a-Al$_{0.56}$Mg$_{0.25}$Si$_{0.11}$Ti$_{0.08}$O$_{1.47}$ was studied in a learned potential, where its ρ$_{mass}$ equals 2.896 g/cm³, its number density equals 83.445 atoms/nm³ and its average coordination number of the cations equals 4.506.

Within HSE06, monoclinic RaN$_{2}$ (C2/c, #15) is found to have a near-Fermi-level density of states (DOS, window half-width ≈ 0.4 eV) of 0.383 states/eV per atom.

the Au(110)/ZnCr$_{2}$O$_{4}$(110) interface, fit 2 was studied in r²SCAN+rVV10 (remark: this method failed a lab check: work of separation), where its work of separation equals 1.05 J/m2.

triclinic BaSrIrBiO$_{6}$ (P1, #1) was studied in HSEsol, where its cell volume per atom equals 14.4 Å³ per atom.

Ba2LaGaTe5 (Cmc21) was studied in r²SCAN+rVV10, where its cell volume per atom equals 36.7 Å³ per atom.

Within r2SCAN, tetragonal LaNi$_{2}$P$_{4}$ (I4/mmm, #139) is found to have a shear elastic modulus of 56 GPa and a Young modulus of 147 GPa.

trigonal CsSb(PO$_{4}$)$_{2}$ (P$\bar{3}$, #147) was studied in r2SCAN, where its energy above the hull (EAH) equals 0.0 meV atom⁻¹, its cohesive energy (E$_{coh}$) equals 4.92 eV/atom, its mass per unit volume equals 3.91 g/cm³ and its formation energy E$_{f}$ calculated with spin–orbit coupling (SOC) equals -2.185 eV/atom.

orthorhombic Am$_{2}$Se$_{2}$S (Cmcm, #63) was studied in r²SCAN+rVV10, where its number of 6d electrons per americium atom in filled states equals 1.9, its number of 5f electrons per americium atom in filled states equals 6.5, its occupied Am 5f band center relative to the Fermi level equals -0.72 eV, its number of 4p electrons per selenium atom in filled states equals 4.4, its occupied Se 4p band center relative to the Fermi level equals -2.35 eV and its number of 3p electrons per sulfur atom in filled states equals 4.4.

tetragonal Fe$_{4}$IrGa (P4/mmm, #123) was studied in r²SCAN + SOC, where its spin magnetization μ₀M equals 1.80 T.

tetragonal Ti$_{4}$TaZn$_{5}$ (P4/mmm, #123) was studied in r2SCAN, where its N(E$_{F}$) including spin-orbit coupling equals 0.48 per eV per atom and its cohesive energy E$_{c}$ including the spin-orbit interaction equals 3.56 eV/atom.

Within r2SCAN, YRh2Sn4 (Pnma) is found to have a number of 5p electrons per tin atom in filled states of 2.6 and an occupied Sn 5p band center relative to the Fermi level of -3.63 eV.

monoclinic KCuMgS$_{2}$ (P2/c, #13) was studied in r2SCAN, where its electron band mass equals 0.69 m₀.